DFT results

Formula; Symmetry; Method; Result
tetragonal Cs2PdCuCl6; I4/mmm; HSE06; "cell volume V 544.9 Å³; number of atoms in the cell 20"
monoclinic Ba4PoS3; C2/m; r2SCAN+rVV10; cell volume V (16 atoms) 570.2 Å³
triclinic Na26ScNb7O32; P1; r2SCAN; "cell volume V 805.9 Å³; number of atoms in the cell 66"
orthorhombic Cs4AuI3; Cmmm; r2SCAN+rVV10; "cell volume V 862.7 Å³; number of formula units Z 2"
monoclinic Li2Hg2GePo5; C2; HSE06; "cell volume V 700.4 Å³; number of formula units Z 2; volume per atom 35.02 Å³"
trigonal RbNaPtC2; P3m1; AM05; "cell volume V (Z = 1) 116.9 Å³; volume per atom 23.38 Å³"
Cd2Re2O7; Fd-3m; MS2; "cell volume V (88 atoms) 1067 Å³; volume per atom 12.13 Å³"
rhombohedral ScGaAl2O6; R3; LDA; "cell volume V (hexagonal axes) 280.4 Å³; number of formula units Z 3"
EuGaO2Cl; C2/m; r2SCAN; cell volume V (20 atoms) 348.2 Å³
tetragonal K4SrSe2F2; P4/mmm; PBE+D3(BJ); "cell volume V (Z = 1) 324.2 Å³; volume per atom 36.02 Å³"
orthorhombic RbPbCl3; Pnma; r2SCAN+rVV10; cell volume V (Z = 4) 597.0 Å³
Ti3Ni2Al; Fd-3m; r2SCAN; cell volume V (Z = 16) 1369 Å³
tetragonal CuAl3As2Se2; P-4m2; r2SCAN; "cell volume V 177.5 Å³; number of formula units Z 1"
CuGeNS; R3m; LDA; cell volume V (hexagonal axes, Z = 3) 226.8 Å³
cubic HfCo3B; Pm-3m; MS2; cell volume V (Z = 1) 54.99 Å³
monoclinic Co13Ir2Pd2B2; P2/m; r2SCAN; "cell volume V (19 atoms) 217.0 Å³; volume per atom 11.42 Å³"
monoclinic GaBiTeSe; Cm; SG4; "cell volume V 643.6 Å³; number of atoms in the cell 24"
cubic AuGaAl; F-43m; SevenNet-0 (machine-learned potential); "cell volume V 229.8 Å³; number of atoms in the cell 12"
rhombohedral Al5N2P3; R3m; PET-OMAD-S (machine-learned potential); cell volume V (hexagonal axes, 30 atoms) 482.3 Å³
ZrSi2O6; C222; PBE; cell volume V (Z = 2) 315.6 Å³
triclinic Au2V2F15; P-1; r2SCAN+U; cell volume V (19 atoms) 277.6 Å³
Li4HgS3; Amm2; HSEsol; "cell volume V 582.1 Å³; number of atoms in the cell 32"
tetragonal ZrV2N3; I4/mmm; PET-OMAD-S (machine-learned potential); "cell volume V 117.5 Å³; number of atoms in the cell 12"
HfZr4In; P4/mmm; LDA; cell volume V (Z = 1) 128.1 Å³